{"formula": "GeSiC3", "sg": "Imm2, no. 44", "xc": "PBEsol", "ΔE_f [eV per atom]": 0.47}
{"formula": "MoHfS2TeSe", "sg": "Imm2, no. 44", "xc": "PET-MAD-S 1.6 (machine-learned potential)", "ΔE_f [eV per atom]": -1.01}
{"formula": "Sn4SbTe2", "sg": "R-3m, no. 166", "xc": "r²SCAN", "ΔE_f [eV per atom]": -0.14}
{"formula": "BiMgSr2Sb", "sg": "Cmc2_1, no. 36", "xc": "r2SCAN+rVV10", "ΔE_f [eV per atom]": -1.05}
{"formula": "TaPbF6", "sg": "R-3, no. 148", "xc": "HSE06", "ΔE_f [eV per atom]": -2.85}
{"formula": "Ru2HfSe6", "sg": "Pmn2_1, no. 31", "xc": "r2SCAN+rVV10", "ΔE_f [eV per atom]": -0.79}
{"formula": "NbIn3S6", "sg": "Imm2, no. 44", "xc": "r2SCAN+rVV10", "ΔE_f [eV per atom]": -0.90}
{"formula": "MgPb2Se2Te", "sg": "Immm, no. 71", "xc": "PBEsol", "ΔE_f [eV per atom]": -0.65}